Calculated properties

Ga2Al2As3Sb (Cmm2) by r2SCAN+SOC -> formation energy from the elements -0.44 eV per atom
Bi2SSe2 (R-3m) by r2SCAN+D3(BJ) -> formation energy from the elements -0.47 eV per atom
ScCu4Zn2 (I4/mmm) by DFT-r2SCAN -> formation energy from the elements -0.20 eV per atom
Ba2GeSe2S2 (P2_1/m) by SevenNet-l3i5 (machine-learned potential) -> formation energy from the elements -1.41 eV per atom
Zn2CrAl3O8 (R-3m) by DFT-PBEsol -> formation energy from the elements -2.53 eV per atom
Zr3FeZn2 (P4/mmm) by DFT-r2SCAN -> formation energy from the elements -0.23 eV per atom
RbNa5P2 (Immm) by r2SCAN+rVV10 -> formation energy from the elements -0.40 eV per atom
BaSbO2I (Cmcm) by r2SCAN+rVV10 -> formation energy from the elements -2.11 eV per atom
Sr2MnCu3As4 (P-4m2) by DFT-r2SCAN -> formation energy from the elements -0.68 eV per atom
ScGa2AlN4 (Pm) by DFT-PBEsol -> formation energy from the elements -1.08 eV per atom
YAu3 (Pmmn), at the r²SCAN equilibrium geometry by RPA -> formation energy from the elements -0.73 eV per atom
ScNbFe (Amm2) by DFT-r2SCAN -> formation energy from the elements 0.06 eV per atom
CsNiCu5AlGe2 (P3m1) by DFT-r2SCAN -> formation energy from the elements -0.11 eV per atom
Mg2Pt3Sn2 (R3m) by DFT-r2SCAN -> formation energy from the elements -0.70 eV per atom
PtCu2.25Fe0.75 (Pm-3m), randomly mixed alloy by DFT-r2SCAN -> formation energy from the elements -0.15 eV per atom
BaSe2Te (Cc) by PBEsol+SOC (remark: doubtful: it includes the strain energy of another functional's geometry) -> formation energy from the elements -0.94 eV per atom
La6NbO12 (R-3) by DFT-r2SCAN -> formation energy from the elements -3.48 eV per atom
Cr2Te2BrI (Pmm2), spins ferromagnetic by DFT (LDA) (remark: doubtful: it includes the strain energy of another functional's geometry) -> formation energy from the elements -0.37 eV per atom
MgTiAuZn (F-43m) by DFT-HSE06 -> formation energy from the elements -0.30 eV per atom
Sr3GdCoO6 (R-3c) by r2SCAN+U -> formation energy from the elements -2.85 eV per atom
B2Al4N5P (P3m1) by DFT-r2SCAN -> formation energy from the elements -0.85 eV per atom
Ta2AlC MAX phase (P63/mmc) by optB88-vdW -> formation energy from the elements -0.55 eV per atom
Zr2N (R-3m) by rev-vdW-DF2 -> formation energy from the elements -1.30 eV per atom
Ta3Te2 (I4/mmm), two-dimensional (2D) nanosheet, thickness 1 layer by rev-vdW-DF2 (remark: doubtful: it includes the strain energy of another functional's geometry) -> formation energy from the elements -0.10 eV per atom
Ba4AsH5 (C2/m) by r2SCAN+rVV10 -> formation energy from the elements -0.76 eV per atom
CaSn4Se6 (P1) by r2SCAN+rVV10 -> formation energy from the elements -0.69 eV per atom
CoRu5Ni2Cu6 (Amm2) by DFT-PBEsol -> formation energy from the elements 0.17 eV per atom
K6MoBr12 (R-3) by r2SCAN+rVV10 -> formation energy from the elements -1.32 eV per atom
Mg5PdIn2 (I4/mmm) by PET-OMAD-S (machine-learned potential) -> formation energy from the elements -0.22 eV per atom
La3HF2Cl6 (Cm) by HSE06+D3(BJ) -> formation energy from the elements -2.88 eV per atom
ZrVGe2 (P-3m1) by DFT-r2SCAN -> formation energy from the elements -0.34 eV per atom
V2(PO4)(P2O7) (P-1) by r2SCAN+U -> formation energy from the elements -2.50 eV per atom